rhombohedral Cu6SeS3 in R3
functional: DFT-PBEsol
cell volume (hexagonal axes): 448.3 Å³
number of formula units Z: 3
volume per atom: 14.94 Å³

cubic yttrium sesquicarbide in I-43d
functional: DFT-r2SCAN
cell volume: 560.0 Å³
number of formula units Z: 8

tetragonal ZnCd2MgS4 in P-42m
functional: DFT (LDA)
cell volume: 174.7 Å³
number of formula units Z: 1

monoclinic VSn2O5 in C2/c
functional: r²SCAN+U+rVV10
cell volume (128 atoms): 1592 Å³

cubic TiMg4N4 in P-43m
functional: PET-MAD-S 1.6 (machine-learned potential)
cell volume: 111.1 Å³
number of atoms in the cell: 9
volume per atom: 12.35 Å³

orthorhombic hafnium germanate in Cmmm
functional: SevenNet-0 (machine-learned potential)
cell volume: 134.4 Å³
number of atoms in the cell: 12

monoclinic magnesium metaborate in C2/c
functional: DFT-PBEsol
cell volume: 220.2 Å³
number of formula units Z: 4

triclinic TiAl2Ca3Si3O13F2 in P-1
functional: DFT-HSE06
cell volume (Z = 2): 530.4 Å³

YMn2Fe2Al8 in Fmmm
functional: DFT-r2SCAN
cell volume (Z = 4): 783.1 Å³

cubic platinum in Fm-3m
functional: EAM (force field)
cell volume (4 atoms): 60.24 Å³
volume per atom: 15.06 Å³

Ni3Sn-type InTi3
functional: PET-MAD-S 1.6 (machine-learned potential)
cell volume (Z = 2): 143.7 Å³

hexagonal delafossite copper scandium oxide
functional: CHGNet 0.3.0 (machine-learned potential)
cell volume: 104.3 Å³
number of formula units Z: 2
volume per atom: 13.04 Å³